{"formula": "Hg3ZrS2F6", "sg": "P-3m1", "xc": "r2SCAN", "elastic constant C11 [GPa]": 66.7, "elastic constant C12 [GPa]": 34.0, "elastic constant C13 [GPa]": 25.4, "elastic constant C33 [GPa]": 28.0, "elastic constant C44 [GPa]": 19.1, "elastic constant C14 [GPa]": 5.3}
{"formula": "SrNi2P4", "sg": "Fddd", "xc": "r2SCAN", "elastic constant C11 [GPa]": 196, "elastic constant C12 [GPa]": 64.8, "elastic constant C13 [GPa]": 64.4, "elastic constant C22 [GPa]": 184, "elastic constant C23 [GPa]": 77.1, "elastic constant C33 [GPa]": 202}